Q: What does r2SCAN meta-GGA give for a (11-20) slab of AgMo6S8 Chevrel phase (remark: on (11−20), C next to Mo, H to Mo and S)?
A: The barrier to splitting gaseous CH4 in r2SCAN is 1.217 eV, the barrier to splitting adsorbed CH4 in r2SCAN is 1.48 eV and the transition-state energy for splitting CH4 in r2SCAN is 1.22 eV.

Task: estimate the r2SCAN meta-GGA result for a (310) slab of SrCu4In2 (I4/mcm) (remark: on (310), C next to Sr, H to Cu and Sr).
Answer: barrier to splitting gaseous CH4 in r2SCAN 0.963 eV, barrier to splitting adsorbed CH4 in r2SCAN 1.15 eV and transition-state energy for splitting CH4 in r2SCAN 0.96 eV